Compound	Symmetry	experimental value	Functional	Result
alpha-bismuth(III) oxide	-	density 9.2 g/cm³ (α, directly measured density), cohesive energy 3.573 eV per atom (monoclinic, 0 K)	r2SCAN+rVV10	density 9.52 g/cm³; energy above competing phases -50 meV/atom; cohesive energy 4.07 eV/atom
Cr$_{2}$FeKO$_{9}$	P2$_{1}$/m	-	r2SCAN+U	magnetisation 0.30 T